DFT results

## C4H4CuIN2S (P-1)
r2SCAN+rVV10 results
H 1s orbital occupancy per atom: 0.6
occupied H 1s band centre relative to the VBM: -7.96 eV
S 3p orbital occupancy per atom: 4.3
occupied S 3p band centre relative to the VBM: -3.38 eV
I 5p orbital occupancy per atom: 5.6
occupied I 5p band centre relative to the VBM: -2.34 eV

## XeNO$_{3}$F (P2$_{1}$/c)
r2SCAN+rVV10 results
Xe 5p orbital occupancy per atom: 4.7
occupied Xe 5p band centre relative to the VBM: -2.71 eV
N 2p orbital occupancy per atom: 1.8
occupied N 2p band centre relative to the VBM: -7.45 eV
O 2p orbital occupancy per atom: 4.4
occupied O 2p band centre relative to the VBM: -2.92 eV